Formula	Symmetry	Theory	Result
HfZrCo	Fddd	DFT-r2SCAN	mean atomic volume 18.1 Å^3/atom
BaCaPdAl intermetallic	R3m, rhombohedral	r2SCAN+rVV10	elastic constant C11 43.7 GPa; elastic constant C12 30.2 GPa; elastic constant C13 10.7 GPa; elastic constant C33 30.4 GPa; elastic constant C44 5.5 GPa; elastic constant C14 3.4 GPa